Compound & Symmetry & System & Theory & Result \\
\hline
Pt$_2$IrS$_6$ & C2/m, #12 & - & r²SCAN+rVV10 & formation energy -0.39 eV per atom \\
A15 Ta$_3$Au & Pm-3n, #223 & Lu replacing Au (LuAu), substituted fraction x = 1/8 & r2SCAN & lattice constant a 5.230 Å; mean distance from the doped site to its 12 nearest neighbours 2.948 Å; change in volume per atom 1.141 % \\
BaSr$_4$N$_2$S$_2$ & C2/m, #12 & - & r²SCAN+D3(BJ) & lowest optical phonon at the zone centre (negative if imaginary) 44.28 cm⁻¹ \\
titanium silicon carbide & P6$_3$/mmc, #194 & - & r2SCAN & mean phonon frequency (Ti) 302 cm-1; mean phonon frequency (Si) 225 cm-1; mean phonon frequency (C) 605 cm-1 \\
Hg$_3$TeSe$_2$ & Cc, #9 & p-type carriers & HSE06+SOC & Seebeck coefficient at 900 K (doping 1e+18 per cm³) -50 μV/K; Seebeck coefficient at 900 K (doping 1e+19 per cm³) -3 μV/K; Seebeck coefficient at 900 K (doping 1e+20 per cm³) 181 μV/K; Seebeck coefficient at 900 K (doping 1e+21 per cm³) 79 μV/K \\
MgAlCrS$_4$ & Pnma, #62 & - & r2SCAN & strength of the strongest infrared line 449 km/mol per formula unit; strength per volume of all the infrared lines 22.48 km/mol per Å³; share of the strongest infrared line in the strength of all 15 %; highest vibration at Γ, without the longitudinal shift 496 cm⁻¹ \\
TiNbO$_4$ & I-4m2, #119 & -2% [001] uniaxial strain & PBEsol & lowest optical phonon at the zone centre (negative if imaginary) 135.3 cm⁻¹ \\
In$_2$SnSe & I-42d, #122 & - & r²SCAN+rVV10 & density 5.45 g/cm³; energy above competing phases 54 meV/atom; cohesive energy 3.15 eV/atom; states at Fermi level 0.00 per eV per atom \\